Computed values

ferroelectric LiTaO3 (space group R3c) by revPBE → calculated smallest direct gap 3.738 eV [observed: smallest direct gap 4.9 eV (298 K)]
CsBiSe₂ (cesium bismuth selenide) (space group R-3m), lattice fixed to that of TlBiSe₂ by GGA-PBEsol → mean distance to the nearest neighbour 2.980 Å, mean distance from the Cs site to its 6 nearest neighbours 3.275 Å
Rb₈Mn₄F₁₉ (rubidium manganese fluoride) (space group Pm-3m) by r²SCAN+U → largest atomic moment 4.18 μB, magnetisation 0.14 T, lead of parallel spins over the best other order -43 meV per magnetic atom
Li2MgAl2 (space group R-3m) by GGA-PBEsol → net moment 0.0 μB per atom
dithallium tritelluride (space group Cmcm) by r²SCAN → density 7.05 g/cm³, cohesive energy 2.39 eV/atom [observed: Tl2Te3 (monoclinic, Cc): density 7.988 g/cm³ (X-ray density, X-ray diffraction)]
cesium hexafluorogermanate (space group P-3m1) by r²SCAN → energy of formation -3.0 eV per atom
Hf2TiSiO8 (space group Cmm2) by GGA-PBEsol → mean electronic relative permittivity 5.246, long-wavelength refractive index (mean over directions) 2.290
Ba₂RhCuGe₂ (barium rhodium copper germanide) (space group P2₁) by GGA-PBE → density 6.29 g/cm³, cohesive energy 3.96 eV/atom, states at Fermi level 0.25 per eV per atom